| Formula | Case | Method | Formation energy of a pair of neighbouring anti-site defects [eV] |
|---|---|---|---|
| orthorhombic dimanganese boride | B–Mn antisite pair, charge: 0 | r2SCAN | 3.54 |